DFT results

r²SCAN predicts that monoclinic Pb$_{2}$As$_{2}$O$_{7}$ (C2/m) has a Bader volume averaged over Pb sites of 23.3 Å^3, a Bader volume averaged over As sites of 8.0 Å^3 and a Bader volume averaged over O sites of 17.0 Å^3.
r2SCAN+rVV10 predicts that monoclinic Cu$_{2}$Cd$_{3}$Br$_{8}$ (C2/m) has a Bader volume averaged over Cu sites of 15.1 Å^3, a Bader volume averaged over Cd sites of 16.9 Å^3 and a Bader volume averaged over Br sites of 33.2 Å^3.
r²SCAN predicts that trigonal LaRhTe (P3m1) has a Bader volume averaged over La sites of 22.0 Å^3, a Bader volume averaged over Rh sites of 23.7 Å^3 and a Bader volume averaged over Te sites of 28.1 Å^3.
r²SCAN gives monoclinic Ti$_{5}$NbC$_{5}$ (C2/m) a Bader volume averaged over Ti sites of 9.8 Å^3, a Bader volume averaged over Nb sites of 10.5 Å^3 and a Bader volume averaged over C sites of 12.9 Å^3.
r²SCAN gives PtCu3Zn4 (Pmma) a Bader volume averaged over Pt sites of 19.3 Å^3, a Bader volume averaged over Cu sites of 12.5 Å^3 and a Bader volume averaged over Zn sites of 11.8 Å^3.
r²SCAN predicts that BaAg5Ga7 (Imm2) has a Bader volume averaged over Ba sites of 25.4 Å^3, a Bader volume averaged over Ag sites of 19.2 Å^3 and a Bader volume averaged over Ga sites of 18.4 Å^3.
r²SCAN gives rhombohedral Y$_{4}$Ge$_{3}$S$_{12}$ (R3c) a Bader volume averaged over Y sites of 14.9 Å^3, a Bader volume averaged over Ge sites of 12.0 Å^3 and a Bader volume averaged over S sites of 26.4 Å^3.
r2SCAN+rVV10 gives triclinic C$_{11}$H$_{14}$Cl$_{2}$N$_{2}$Sn (P$\bar{1}$) a Bader volume averaged over N sites of 13.3 Å^3, a Bader volume averaged over H sites of 6.2 Å^3, a Bader volume averaged over Sn sites of 14.1 Å^3, a Bader volume averaged over C sites of 11.0 Å^3 and a Bader volume averaged over Cl sites of 33.6 Å^3.
r²SCAN gives V2RuPd6 (C2/m) a Bader volume averaged over V sites of 10.0 Å^3, a Bader volume averaged over Ru sites of 15.4 Å^3 and a Bader volume averaged over Pd sites of 15.8 Å^3.
r²SCAN gives LaIrGa4 (Cmcm) a Bader volume averaged over La sites of 21.5 Å^3, a Bader volume averaged over Ir sites of 22.8 Å^3 and a Bader volume averaged over Ga sites of 17.8 Å^3.
r2SCAN+rVV10 gives PtTi2Te6 (P-31m) a Bader volume averaged over Pt sites of 20.2 Å^3, a Bader volume averaged over Ti sites of 10.9 Å^3 and a Bader volume averaged over Te sites of 35.2 Å^3.
r²SCAN predicts that cubic Sc$_{4}$Rh$_{7}$Sb$_{6}$ (Im$\bar{3}$m) has a Bader volume averaged over Sc sites of 11.3 Å^3, a Bader volume averaged over Rh sites of 19.3 Å^3 and a Bader volume averaged over Sb sites of 22.0 Å^3.
r²SCAN gives orthorhombic Sc$_{2}$Zr (Cmcm) a Bader volume averaged over Sc sites of 16.1 Å^3 and a Bader volume averaged over Zr sites of 40.2 Å^3.
r²SCAN predicts that orthorhombic Ti$_{3}$TaSn$_{2}$ (Cmmm) has a Bader volume averaged over Ti sites of 12.4 Å^3, a Bader volume averaged over Ta sites of 21.9 Å^3 and a Bader volume averaged over Sn sites of 25.3 Å^3.
r²SCAN gives V2Pd8As (Immm) a Bader volume averaged over V sites of 10.3 Å^3, a Bader volume averaged over Pd sites of 16.7 Å^3 and a Bader volume averaged over As sites of 13.5 Å^3.
r2SCAN+rVV10 gives orthorhombic Sr$_{2}$CaN (Immm) a Bader volume averaged over Sr sites of 29.9 Å^3, a Bader volume averaged over Ca sites of 45.5 Å^3 and a Bader volume averaged over N sites of 23.5 Å^3.